Simulation summary

Compound; Symmetry; Method; Remark; Result
Co8N; Fm-3m; r2SCAN; -; total magnetic moment 13.44 μB per formula unit
Cu2Lu; P6/mmm; PBE; -; magnetic moment 0.00 μB per formula unit
Bi2La4Te; P4/mmm; r²SCAN+rVV10; the magnetic order is undecided; magnetic moment per formula unit 0.59 μB
MnTiCa2O6; Fm-3m; PBEsol+U; not the ground state; net moment 3.0 μB per formula unit
AlY2Si3; Imm2; r2SCAN; -; total magnetic moment per formula unit 0.00 μB
AlNbIr2; P4/mmm; r2SCAN; -; net moment 0.00 μB/formula unit
TiKTe2; R-3m; r2SCAN; the magnetic order is undecided; total spin moment 0.00 μB per formula unit
Ga3CoMn2; P4/mmm; r2SCAN; -; total magnetic moment 0.00 μB/formula unit
TaTbC2; R-3m; r2SCAN; 4f moments left out; net magnetic moment per formula unit 0.00 μB
MnBi2YO8; C2/m; r2SCAN; -; total magnetic moment 0.00 μB per formula unit
ReCaF6; R-3; optB88-vdW; other calculations of this phase find no net moment; net magnetic moment 3.00 μB/formula unit
NiTh4Ge8; Pmm2; r2SCAN; -; net magnetic moment per formula unit 0.00 μB
KZnAs; P63/mmc; HSEsol; -; magnetic moment 0.00 μB/formula unit
AlNi2Fe2; R-3m; PBEsol; another spin order may be lower; net moment 5.57 μB/formula unit
Pt2RhCoFe8; C2/m; LDA; another spin order may be lower; total spin moment per formula unit 25.46 μB
tungsten ditelluride; P6_3mc; r²SCAN+D4; -; magnetic moment 0.00 μB per formula unit
Sr3Au2; R-3; r²SCAN+rVV10; -; magnetic moment 0.00 μB per formula unit
FeMgC2; Amm2; r2SCAN; -; net magnetic moment 0.00 μB/formula unit
Mn8ZrHf3; P3m1; PBE; another spin order may be lower; total spin moment 4.04 μB/formula unit
CoMnBa2O6; P-3m1; LDA+U; another spin order may be lower; net moment 3.96 μB per formula unit
CoCdO2; R-3m; PBEsol; other calculations of this phase find no net moment; net moment per formula unit 3.03 μB
NiCo2Ta2Si; Ama2; r2SCAN; -; magnetic moment per formula unit 0.81 μB
Co5Lu; F-43m; r2SCAN; -; total spin moment 8.01 μB per formula unit
CrPdSbO6; P4_2nm; r²SCAN+U; -; net magnetic moment per formula unit 0.00 μB